r²SCAN predicts that ScMgAuZn (F-43m) has a unit-cell volume of 285.9 Å³, a number of atoms in the cell of 16 and a volume per atom of 17.87 Å³.

r²SCAN predicts that Y6Al2C (Fm-3m) has a unit-cell volume of 914.0 Å³ and a number of atoms in the cell of 36.